First-principles data

Within r2SCAN+rVV10, a film of cubic BaSe (100) on cubic Li$_{2}$AgSb (100) is found to have a work of separation of 0.834 J/m², a shortest film–substrate distance of 2.75 angstrom and an interfacial dipole shift of -1.15 eV.